Al2 In1 P3 (space group Cc), at a temperature of 300 K
functional: DFT (r2SCAN)
κ_L ∥ a (within one 100 nm grain): 7.2 W/(m·K)
κ_L along b in a single 100 nm grain: 5.8 W/(m·K)
single-grain lattice thermal conductivity κ_l (c axis, 100 nm grain): 8.4 W/(m·K)

open-framework silicon (Si24) (space group Cmcm), at a temperature of 300 K
functional: DFT (r2SCAN)
κ_L ∥ a (within one 100 nm grain): 33 W/(m·K)
κ_L along b in a single 100 nm grain: 21 W/(m·K)
single-grain lattice thermal conductivity κ_l (c axis, 100 nm grain): 9.6 W/(m·K)

monoclinic CuNb2O6 (space group P21/c), at 600 K
functional: DFT (r2SCAN)
κ_L ∥ a (within one 100 nm grain): 2.9 W/(m·K)
κ_L along b in a single 100 nm grain: 1.7 W/(m·K)
single-grain lattice thermal conductivity κ_l (c axis, 100 nm grain): 1.8 W/(m·K)

Ba4 O10 Pd1 Ti2 (space group Cmce), at a temperature of 600 K
functional: DFT (r2SCAN)
κ_L ∥ a (within one 100 nm grain): 1.4 W/(m·K)
κ_L along b in a single 100 nm grain: 0.88 W/(m·K)
single-grain lattice thermal conductivity κ_l (c axis, 100 nm grain): 1.3 W/(m·K)

KNa2BO3 (space group Pmmn), at 300 K
functional: DFT (r2SCAN)
κ_L ∥ a (within one 100 nm grain): 2.3 W/(m·K)
κ_L along b in a single 100 nm grain: 2.0 W/(m·K)
single-grain lattice thermal conductivity κ_l (c axis, 100 nm grain): 1.8 W/(m·K)

S2 Si1 Sr2 Te2 (space group P2₁/m), at a temperature of 600 K
functional: r²SCAN+rVV10
κ_L ∥ a (within one 100 nm grain): 0.49 W/(m·K)
κ_L along b in a single 100 nm grain: 0.58 W/(m·K)
single-grain lattice thermal conductivity κ_l (c axis, 100 nm grain): 0.51 W/(m·K)

AlCrS3 (space group Cmc21), at 600 K
functional: r²SCAN+rVV10
κ_L ∥ a (within one 100 nm grain): 11 W/(m·K)
κ_L along b in a single 100 nm grain: 0.54 W/(m·K)
single-grain lattice thermal conductivity κ_l (c axis, 100 nm grain): 7.0 W/(m·K)

Cs1 O6 Te2 (space group R3̄m), at a temperature of 300 K
functional: DFT (r2SCAN)
κ_L ∥ a (within one 100 nm grain): 2.1 W/(m·K)
κ_L along b in a single 100 nm grain: 2.1 W/(m·K)
single-grain lattice thermal conductivity κ_l (c axis, 100 nm grain): 1.9 W/(m·K)

K2NiF4-type dicalcium silicate, at a temperature of 300 K
functional: DFT (r2SCAN)
κ_L ∥ a (within one 100 nm grain): 13 W/(m·K)
κ_L along b in a single 100 nm grain: 13 W/(m·K)
single-grain lattice thermal conductivity κ_l (c axis, 100 nm grain): 8.1 W/(m·K)

In3CrO6 (space group R-3), at 600 K
functional: r²SCAN+U
κ_L ∥ a (within one 100 nm grain): 4.1 W/(m·K)
κ_L along b in a single 100 nm grain: 4.1 W/(m·K)
single-grain lattice thermal conductivity κ_l (c axis, 100 nm grain): 3.3 W/(m·K)

Ir1 Ni1 O6 Pt1 (space group P3̄1c), at a temperature of 300 K
functional: r²SCAN+U
κ_L ∥ a (within one 100 nm grain): 11 W/(m·K)
κ_L along b in a single 100 nm grain: 11 W/(m·K)
single-grain lattice thermal conductivity κ_l (c axis, 100 nm grain): 5.4 W/(m·K)

L-Mg₂NF, at a temperature of 600 K
functional: DFT (r2SCAN)
κ_L ∥ a (within one 100 nm grain): 5.2 W/(m·K)
κ_L along b in a single 100 nm grain: 5.2 W/(m·K)
single-grain lattice thermal conductivity κ_l (c axis, 100 nm grain): 3.3 W/(m·K)

Ge1 K1 N1 O1 (space group Pca2₁), at a temperature of 300 K
functional: DFT (r2SCAN)
κ_L ∥ a (within one 100 nm grain): 2.9 W/(m·K)
κ_L along b in a single 100 nm grain: 1.3 W/(m·K)
single-grain lattice thermal conductivity κ_l (c axis, 100 nm grain): 4.2 W/(m·K)

Ag1 Sc1 Se4 Sn1 (space group Imma), at a temperature of 300 K
functional: r²SCAN+rVV10
κ_L ∥ a (within one 100 nm grain): 1.4 W/(m·K)
κ_L along b in a single 100 nm grain: 1.2 W/(m·K)
single-grain lattice thermal conductivity κ_l (c axis, 100 nm grain): 1.0 W/(m·K)

rankinite (tricalcium disilicate), at a temperature of 300 K
functional: DFT (r2SCAN)
κ_L ∥ a (within one 100 nm grain): 1.7 W/(m·K)
κ_L along b in a single 100 nm grain: 1.4 W/(m·K)
single-grain lattice thermal conductivity κ_l (c axis, 100 nm grain): 1.5 W/(m·K)

Li2 Ni1 O3 (space group C2/m), at a temperature of 300 K
functional: r²SCAN+U
κ_L ∥ a (within one 100 nm grain): 11 W/(m·K)
κ_L along b in a single 100 nm grain: 11 W/(m·K)
single-grain lattice thermal conductivity κ_l (c axis, 100 nm grain): 6.0 W/(m·K)